Simulation summary

Q: What does r²SCAN give for B5Y2 (space group C2/c)?
A: The absorption cross section per unit volume of a small sphere in water from 400 to 700 nm is 18 μm²/μm³ and the absorption cross section per unit volume of a small sphere in water from 700 to 1350 nm is 7.1 μm²/μm³.

Q: What does r²SCAN give for B2 uranium arsenide?
A: The absorption cross section per unit volume of a small sphere in water from 400 to 700 nm is 13 μm²/μm³ and the absorption cross section per unit volume of a small sphere in water from 700 to 1350 nm is 3.9 μm²/μm³.